Computed values

When orthorhombic Pd5Ga2 (Pnma, #62) is calculated with r2SCAN, the shortest Pd–Ga bond length is 2.52 Å.
We ran r2SCAN on Y5Sc5Sn6 (Amm2) and found that its shear modulus of elasticity is 52.1 GPa, its tensile modulus is 126 GPa, its Poisson's ratio ν is 0.21, its D_calc is 5.55 g/cm^3, its bulk modulus is 70.8 GPa and its AU is 0.09.
When hole-type charge carriers in triclinic RuMo2Se4 (P-1, #2) is calculated with r2SCAN with spin–orbit coupling (remark: The undoped crystal's own electrons and holes change the coefficient by 10 μV/K or more up to 10¹⁸ per cm³ at 600 K and up to 10¹⁹ at 900 K, and the second set's often at heavier doping and lower temperature too. Those values, of which some even have their sign reversed, hang on the gap, and on giving electrons and holes the same relaxation time. r2SCAN usually makes a gap too narrow. HSE06 gives these bands a gap of 0.85 eV), the maximum power factor divided by relaxation time at 300 K with a Seebeck coefficient magnitude of at least 100 μV/K is 4.3 ×10¹⁰ W/(m K² s).
We ran r2SCAN on Hf4Ru7Si6 (Im-3m) and found that its reflectivity for light of wavelength 450 nm is 54 %, its reflectivity for light of wavelength 550 nm is 58 %, its reflectivity for light of wavelength 633 nm is 49 % and its reflectivity for light of wavelength 650 nm is 49 %.
We ran r2SCAN on tetragonal LaMg2Ir2 (I4/mmm, #139) and found that its Bader partial charge averaged over La sites is 1.63 e, its Bader partial charge averaged over Mg sites is 1.51 e and its Bader partial charge averaged over Ir sites is -2.32 e.
When trigonal HgP2 (P-3m1, #164) is calculated with r2SCAN+rVV10, the n(Hg 5d) per atom summed over filled states is 10, the occupied Hg 5d band centre relative to the VBM is -6.10 eV, the n(P 3p) per atom summed over filled states is 3.3 and the occupied P 3p band centre relative to the VBM is -4.82 eV.
When orthorhombic Mg2Cu2Ga (Immm, #71) is calculated with r2SCAN, the Drude plasma frequency is 6.67 eV, the rms Fermi velocity ⟨v_F²⟩^(1/2) is 9.82 ×10⁵ m/s, the ρ·λ is 11.5 ×10⁻¹⁶ Ω m², the smallest principal plasma frequency is 5.04 eV, the max. plasma freq. is 7.97 eV and the resistivity scaling figure of merit ρλ for the best axis is 8.66 ×10⁻¹⁶ Ω m².
When NbAu2 (P6/mmm) is calculated with optB86b-vdW, the electronic DOS in a window of about ±0.2 eV centered on the Fermi energy is 0.337 states/eV per atom and the average Fermi velocity is 5.768 10⁵ m/s.
When monoclinic Ca5CdO6 (C2/m, #12) is calculated with r2SCAN, the hole mass mh at 3 degrees from [10−1] is 1.8 m0, the hole mass mh at 3 degrees from [101] is 4.4 m0 and the mh* along b is 4.8 m0.
When tavorite-type vanadium fluorophosphate (at a temperature of 300 K) is calculated with r2SCAN+U, the frequency at 50% cumulative lattice thermal conductivity for 100 nm grains is 101 cm-1 and the frequency at 90% cumulative lattice thermal conductivity for 100 nm grains is 339 cm-1.
We ran r2SCAN+U+rVV10 on Fe2PoCl8 (C2/m) and found that its Fe spin moment magnitude (with SOC) is 3.42 μB.
When triclinic B2P2H7F3 (P1, #1) is calculated with HSE06, the calculated E_gap is 6.9 eV.
When monoclinic Y4PTeS2 (P2/m, #10) is calculated with r2SCAN, the mean atoms-in-molecules (AIM) basin volume for Y is 15.8 Å^3, the mean atoms-in-molecules (AIM) basin volume for P is 31.2 Å^3, the mean atoms-in-molecules (AIM) basin volume for Te is 37.3 Å^3 and the mean atoms-in-molecules (AIM) basin volume for S is 28.6 Å^3.
When rhombohedral Fe2Co2Ge (R-3m, #166) is calculated with r2SCAN (remark: not an altermagnet), the spin polarisation of the current along its most favourable direction is 0.00 %, the max. AM spin splitting is 0.00 eV and the avg. altermagnetic splitting ΔE_avg is 0.000 eV.
We ran r2SCAN on CdCl2-type nickel chloride (R-3m, #166) and found that its ΔHf is -1.1 eV atom⁻¹. When NiCl2 (R-3m) is measured, the formation enthalpy is -305.3 kJ/mol (298 K).
We ran PBE0 on a C atom occupying an O lattice site complexed with a Ti atom occupying a Hf lattice site in monoclinic hafnium oxide (P21/c, #14) and found that its association energy ((C_O-Ti_Hf)•••• formed from C_O•••• + Ti_Hf×, positive if bound) is 0.78 eV, its association energy ((C_O-Ti_Hf)•• formed from C_O•• + Ti_Hf×, positive if bound) is 1.74 eV and its association energy ((C_O-Ti_Hf)′′ formed from C_O′′ + Ti_Hf×, positive if bound) is 0.70 eV.
When a Cl atom occupying a Br lattice site in monoclinic CuAs7PS7Br (P21/c, #14) (1 out of 4) is calculated with MACE-MPA-0+D3(BJ) (machine-learned potential), the energy of substitution is -0.2 eV.
When anti-NiAs-type niobium nitride (at a temperature of 600 K) is calculated with r2SCAN, the frequency at 50% cumulative lattice thermal conductivity for 100 nm grains is 190 cm-1 and the frequency at 90% cumulative lattice thermal conductivity for 100 nm grains is 259 cm-1.
We ran r2SCAN+U on orthorhombic Cu2NpIrO8 (Cmmm, #65) and found that its hull distance is 52 meV per atom, its D_calc is 8.00 g/cm^3 and its formation enthalpy with spin-orbit coupling is -1.550 eV atom⁻¹.
When monoclinic Pd5Au2Zn2 (C2/m, #12) is calculated with r2SCAN, the ΔHf is -0.3 eV atom⁻¹.
We ran HSE06 on a Sn atom occupying a Si site in Si3N4 glass (remark: this method failed its lab check in oxides; a learned potential made the glass) and found that its standard deviation of the thermodynamic transition level ε(0/-1) with respect to the VBM, over sites is 0.21 eV, its standard deviation of the thermodynamic transition level ε(-1/-2) with respect to the VBM, over sites is 0.60 eV and its standard deviation of the thermodynamic transition level ε(0/-2) with respect to the VBM, over sites is 0.37 eV.
When K2Er2NpSe6 (C2/m) is calculated with r2SCAN+rVV10 (remark: 4f levels left out), the hull distance is 20 meV per atom, the D_calc is 5.56 g/cm^3 and the net non-4f magnetic moment is 0.00 μB per formula unit.
We ran r2SCAN on CuSe2 (Pa-3) and found that its D(EF) is 0.57 per eV per atom.
We ran r2SCAN on trigonal Rb2Ga2Sb2O7 (P-3m1, #164) and found that its calculated E_gap is 3.8 eV.